Simulation summary

- Ru2KGe5 (I4/mcm, #140): r²SCAN unit cell volume 728.3 Å³, number of atoms in the cell 32
- LiTlTe (Cmcm): r2SCAN+rVV10 unit cell volume 323.2 Å³, number of formula units Z 4
- Tl3Hg3Ca2 (Im-3m, #229): r²SCAN unit cell volume 841.0 Å³, number of atoms in the cell 32, volume per atom 26.28 Å³
- NiCu6S7 (P3m1, #156): r²SCAN unit cell volume (Z = 1) 235.9 Å³, volume per atom 16.85 Å³
- CrInMn2S6 (C2/c, #15): r2SCAN+rVV10 unit cell volume (Z = 8) 1590 Å³
- La3O4I (P4/mmm): r²SCAN unit cell volume (Z = 1) 168.6 Å³, volume per atom 21.07 Å³
- AcNiGa2 (Cmmm): r²SCAN unit cell volume 337.9 Å³, number of formula units Z 4, volume per atom 21.12 Å³
- Mg5Se2Te3 (R-3m, #166): PET-MAD-S 1.6 (machine-learned potential) unit cell volume (hexagonal axes) 717.1 Å³, number of atoms in the cell 30, volume per atom 23.90 Å³
- Nb2Ta3C5 (I4/mmm, #139): r²SCAN unit cell volume 223.2 Å³, number of atoms in the cell 20
- In2Ir2La (I4/mmm, #139): PET-MAD-S 1.6 (machine-learned potential) unit cell volume 220.3 Å³, number of atoms in the cell 10
- HgB2S4 (P-1, #2): r²SCAN unit cell volume 165.5 Å³, number of formula units Z 1
- Mo3NbHf (R3m, #160): GGA-PBEsol unit cell volume (hexagonal axes) 249.0 Å³, number of formula units Z 3
- Al2GaInN4 (Pm, #6): DFT-LDA unit cell volume (8 atoms) 93.18 Å³
- Ga5Au3Dy2 (Ibam, #72): r²SCAN unit cell volume (40 atoms) 768.4 Å³
- AlGa2Sb3 (Imm2, #44): PET-MAD-S 1.6+D3(BJ) (machine-learned potential) unit cell volume 343.8 Å³, number of formula units Z 2
- Ni7YO12 (Im-3, #204): r2SCAN+U unit cell volume 371.6 Å³, number of formula units Z 2
- Nb3Ti4ZrN8 (R3m, #160): r²SCAN unit cell volume (hexagonal axes, 48 atoms) 492.8 Å³, volume per atom 10.27 Å³
- TiSi2O6 (P43212, #96): r²SCAN unit cell volume 608.8 Å³, number of atoms in the cell 36
- ZrSnO4 (Cmmm): PET-OMat-S (machine-learned potential) unit cell volume 154.8 Å³, number of formula units Z 2
- CuIrW2 (Pmm2, #25): SevenNet-l3i5 (machine-learned potential) unit cell volume 58.77 Å³, number of atoms in the cell 4, volume per atom 14.69 Å³
- C5H9N9O2S (P-1): r2SCAN+rVV10 unit cell volume (Z = 2) 497.1 Å³
- defect chalcopyrite zinc gallium selenide: GGA-PBEsol unit cell volume (Z = 2) 329.7 Å³, volume per atom 23.55 Å³
- SnCu2Sb (P-6m2): vdW-DF-cx unit cell volume (4 atoms) 77.30 Å³
- Cd(OH)2 (Cm): r2SCAN+D4 unit cell volume 197.2 Å³, number of formula units Z 4
- In2NAs (P-4m2, #115): MACE-MPA-0 (machine-learned potential) unit cell volume 87.29 Å³, number of atoms in the cell 4, volume per atom 21.82 Å³
- NbTaK6Se8 (R3, #146): PET-MAD-S 1.6 (machine-learned potential) unit cell volume (hexagonal axes) 1564 Å³, number of atoms in the cell 48, volume per atom 32.59 Å³
- MgZnO2 (Pm): r²SCAN unit cell volume 189.1 Å³, number of atoms in the cell 16
- monoclinic Pt3Si: r²SCAN unit cell volume 238.7 Å³, number of formula units Z 4
- Cu5Ni3 (Cmmm, #65): HSEsol unit cell volume (Z = 2) 174.1 Å³, volume per atom 10.88 Å³
- Cu2MnO4 (P21/c): r²SCAN unit cell volume 134.1 Å³, number of formula units Z 2
- Ti3Zr3SiAs2 (P-62m, #189): SevenNet-0 (machine-learned potential) unit cell volume 161.6 Å³, number of formula units Z 1, volume per atom 17.96 Å³
- NaBaAs3O9·3H2O (P-1, #2): r2SCAN0 unit cell volume (46 atoms) 594.8 Å³, volume per atom 12.93 Å³